{"formula": "Sr2SnH8", "sg": "C2/m", "xc": "evGW0@r²SCAN", "computed band gap [eV]": 4.48}
{"formula": "C10H15Cl2N3Zn", "sg": "P-1", "xc": "HSE06 hybrid DFT", "computed band gap [eV]": 3.71}
{"formula": "C13H10ClNO3S", "sg": "P-1", "xc": "r²SCAN+rVV10", "computed band gap [eV]": 3.40}
{"formula": "ordered CdS0.2Se0.8", "sg": "Cm", "xc": "HSE06 hybrid DFT", "computed band gap [eV]": 1.54}
{"formula": "LaCoGe2", "sg": "Cmmm", "xc": "r2SCAN meta-GGA", "computed band gap [eV]": 0.00}
{"formula": "C14H15N5O", "sg": "P-1", "xc": "HSE06 hybrid DFT", "computed band gap [eV]": 2.17}
{"formula": "Ba5SrO6", "sg": "C2/m", "xc": "HSE06 hybrid DFT", "computed band gap [eV]": 3.48}
{"formula": "K3Fe2Cl8", "sg": "P-1", "xc": "HSE06 hybrid DFT", "computed band gap [eV]": 0.07}
{"formula": "BaHgS2", "sg": "Pmc21", "xc": "GW (G0W0 from HSE06)", "computed band gap [eV]": 2.43}
{"formula": "NiBiTe(11-20) slab", "sg": "P3m1", "case": "4.0 Å film", "xc": "r2SCAN meta-GGA", "computed band gap [eV]": 0.00}
{"formula": "Na2TiTeO6", "sg": "R3", "case": "-1.6% biaxial strain in the (0001) plane", "xc": "M05", "computed band gap [eV]": 5.66}
{"formula": "Ca4Cu5O10", "sg": "Cmme", "xc": "HSE06 hybrid DFT", "computed band gap [eV]": 1.83}